Simulation summary

When Mn3Co2 in R-3m, rhombohedral is calculated with DFT-r2SCAN, the single-crystal elastic constant C11 is 256 GPa, the single-crystal elastic constant C12 is 65.3 GPa, the single-crystal elastic constant C13 is 44.0 GPa, the single-crystal elastic constant C33 is 291 GPa, the single-crystal elastic constant C44 is 70.8 GPa and the single-crystal elastic constant C14 is -40.8 GPa. We ran DFT-PBEsol on K2SnMg2Te4 in C2/m, monoclinic (remark: without LO-TO splitting) and found that its highest Γ-point phonon frequency is 291 cm^-1. When MgCl2 on MoO3 is calculated with r²SCAN+rVV10, the interlayer binding energy is 7.30 meV/Å², the d_int is 2.98 angstrom and the interface dipole barrier is -0.00540 eV. When Np-237 Moessbauer spectrometry of Na2Sr3NpO6 in C2/m, monoclinic is calculated with DFT-r2SCAN, the Np isomer shift relative to NpAl2 is -8 mm/s. When BaPdPt in Imma, orthorhombic is calculated with DFT-r2SCAN, the unscreened free-electron (Drude) plasma energy is 2.11 eV, the unscreened plasma energy (minimum over polarisation directions) is 1.74 eV, the lowest plasmon energy is 11.10 eV, the αs (opaque sample) is 49 %, the VLT (10 nm film) is 21 % and the hyperbolic spectral bandwidth Δ(ħω) is 0.00 eV. When Sb2AsSe in C2/m, monoclinic is calculated with DFT-PBEsol, the crystallographic density Dx is 6.695 g/cc, the mean NN distance is 2.892 angstrom and the mean interatomic distance between antimony and its 6 nearest neighbouring atoms is 2.917 angstrom. When VW2Mo in Immm, orthorhombic is calculated with DFT-r2SCAN, the single-crystal elastic constant C44 is 154 GPa, the single-crystal elastic constant C55 is 105 GPa and the single-crystal elastic constant C66 is 110 GPa. We ran PET-MAD-S 1.6 (machine-learned potential) on SrGeF6 in R-3 and found that its c11 is 19.87 GPa, its c12 is -3.16 GPa, its c13 is 8.68 GPa, its c33 is 35.64 GPa and its c44 is 19.31 GPa. When Zr4Ir7Ge6 in Im-3m, cubic is calculated with DFT-r2SCAN, the average volume per atom is 16.1 A^3/atom. When Au2CuAg2Sn in R3m, rhombohedral is calculated with DFT-HSE06, the computed bandgap energy is 0.00 eV. When MgGa2SnAs4 in I-42m, tetragonal is calculated with HSEsol, of the electrons alone, at long wavelengths, the optical birefringence is 0.043 and the refractive index n is 3.233. When BaNbS3 in Pm-3m, cubic is calculated with DFT-r2SCAN, the unscreened free-electron (Drude) plasma energy is 4.06 eV, the lowest plasmon energy is 1.31 eV, the width of the transparency window above the plasmon is 0.35 eV, the αs (opaque sample) is 58 %, the VLT (10 nm film) is 52 % and the average interband contribution to Im(ε) in the 800–2500 nm range is 0.41. When Fe on Si's site in amorphous SiO2 (mean over sites) is calculated with DFT-HSE06 (remark: this method failed its lab check; a learned potential made the glass; HSE06 spreads holes too much in silica), the effective correlation energy U for charge state 0 is 1.94 eV and the effective correlation energy U for charge state -1 is 4.54 eV. When Sc3Sn in I4/mmm, tetragonal is calculated with DFT-r2SCAN, the Sn local moment is -0.03 Bohr magnetons. When NaW2O2F9 in P2/c, monoclinic is calculated with r²SCAN+rVV10, the principal component of the electric field gradient at the oxygen site is -5.11 ×10²¹ V/m², the EFG asymmetry parameter η at the O site is 0.09, the magnitude of e²qQ/h at the O site is 3.16 MHz and the highest-frequency O NQR line is 0.948 MHz. When CaFeGe2 in Cmcm, orthorhombic is calculated with PET-OMat-S (machine-learned potential) (remark: doubtful: it relaxed to a cell whose proportions differ from the given one's by over 8%; without LO-TO splitting), the highest Γ-point phonon frequency is 282 cm^-1.